{"compound": "CaNiCuGe2", "space_group": "I-4m2", "method": "r2SCAN", "hyperbolic window width [eV]": 0.00, "avg. Im ε_inter for λ from 800 to 2500 nm": 17}
{"compound": "BaMg4In8", "space_group": "I4/mmm", "method": "r2SCAN", "TCR at room temperature [% per K]": 0.34, "resistivity ρ at T = 77 K [micro-ohm cm]": 4.1, "ρ_wire (8 nm, 300 K, best of three axes) [micro-ohm cm]": 33, "current-weighted carrier mean free path ℓ (300 K) [nm]": 7.9, "Drude lifetime τ_D at room temperature [fs]": 7.4, "electronic part of the thermal conductivity at room temperature derived from the electrical resistivity via the W–F law [W m-1 K-1]": 38}
{"compound": "C12H24Al2F12N24Zn3", "space_group": "R-3", "method": "r2SCAN+rVV10", "energy above the convex hull [meV/atom]": 97, "cohesion energy [eV/atom]": 4.53, "mass per unit volume [g/cm3]": 2.10}
{"compound": "pyrochlore neodymium zirconate", "system": "point defect V_O⁰, 48f position, fractional coordinates 0.42, 0.12, 0.12, oxygen-rich environment", "method": "r2SCAN", "defect formation energy [eV]": 6.15}